With r2SCAN, we obtain for ZrLi<sub>8</sub>O<sub>6</sub> [#148] a magnetic moment of 0.00 μB per formula unit. Calculations on V<sub>3</sub>ScNaO<sub>5</sub> [#10] with r²SCAN+U yield a magnetic moment of 0.00 μB per formula unit.